formula, space group, theory, bulk over shear modulus, longitudinal sound speed [km/s], transverse sound speed [km/s], mean sound speed [km/s], Debye temperature [K], minimum lattice thermal conductivity [W/(m K)]
orthorhombic CsEuZnSe3, Cmcm, r2SCAN+rVV10, 1.66, 2.92, 1.69, 1.87, 178, 0.36